NaCl-type AsYb; PBE0; total spin moment: 0.00 μB/formula unit
Mg₂N₂Ni (space group Fmmm); r2SCAN+rVV10; total spin moment: 0.00 μB/formula unit
SmAl4C3N (space group P-3m1); r²SCAN (remark: 4f moments left out); total spin moment: 0.00 μB/formula unit
FeNbO₄ (space group I4̄m2); GGA-PBE (remark: not the ground state); total spin moment: 4.84 μB/formula unit
Nb₄Ni₄P₄Ta (space group I4/m); r²SCAN; total spin moment: 0.00 μB/formula unit
Fe₆Ge₂Mn₃Si (space group Immm); r²SCAN (remark: another spin order may be lower); total spin moment: 16.31 μB/formula unit
Pt3Ni2Cu (space group P4/mmm); GGA-PBEsol; total spin moment: 2.18 μB/formula unit
NOP (space group P222₁); r²SCAN; total spin moment: 0.00 μB/formula unit
NaAcGeSe4 (space group P21); r²SCAN; total spin moment: 0.00 μB/formula unit
Hf₂OZr₂ (space group P4/mmm); r²SCAN; total spin moment: 0.00 μB/formula unit
Ni₂S₃Tl (space group P3̄m1); GGA-PBE; total spin moment: 0.00 μB/formula unit
F₄Li₂Pd (space group P2₁/c); r2SCAN+rVV10; total spin moment: 0.00 μB/formula unit
HfNiP (space group Pnma); r²SCAN; total spin moment: 0.00 μB/formula unit
O₄RuTi (space group P2₁/c); GGA-PBE (remark: other calculations of this phase find no net moment); total spin moment: 0.68 μB/formula unit
Li8Cr2O9 (space group P-1); r²SCAN (remark: the magnetic order is undecided); total spin moment: 2.00 μB/formula unit
half-Heusler HfPtSn; r2SCAN+rVV10; total spin moment: 0.00 μB/formula unit
SbSe₃Sn (space group R3m); r2SCAN+rVV10; total spin moment: 0.00 μB/formula unit
FeMnSb₂ (space group P3̄m1); GGA-PBE; total spin moment: 3.42 μB/formula unit
MnO₃Te (space group Pnma); HSE; total spin moment: 0.00 μB/formula unit
CClGd₂ (space group P6₃/mmc); r²SCAN; total spin moment: 14.69 μB/formula unit
PdNiF2 (space group R-3m); GGA-PBEsol (remark: other calculations of this phase find no net moment); total spin moment: 1.59 μB/formula unit
Ca₃Hg₃Pb₄S₁₀ (space group Pm); r²SCAN; total spin moment: 0.00 μB/formula unit
CuGe₂MnSr (space group C2); vdW-DF2 (remark: not the ground state); total spin moment: 1.91 μB/formula unit
CaIn2 (space group P63/mmc); revTPSS; total spin moment: 0.00 μB/formula unit
B₄Nb₃W (space group Amm2); r²SCAN; total spin moment: 0.00 μB/formula unit
LaCoSb2 (space group P4/nmm); GGA-PBE; total spin moment: 0.00 μB/formula unit
F₆Pb₂Sn (space group P1̄); GGA-PBE; total spin moment: 0.00 μB/formula unit
In₂P₂S₆ (space group R3); r2SCAN+rVV10; total spin moment: 0.00 μB/formula unit
IrMn₄Ti₅ (space group P4/mmm); r²SCAN; total spin moment: 0.00 μB/formula unit
LuS₂Sc (space group P4/mmm); r²SCAN; total spin moment: 0.00 μB/formula unit
As₄CrMg₅ (space group Pmmn); r2SCAN+rVV10; total spin moment: 0.00 μB/formula unit
S₃Se₅Sn₃V (space group Pm); rev-vdW-DF2 (remark: another spin order may be lower); total spin moment: 0.63 μB/formula unit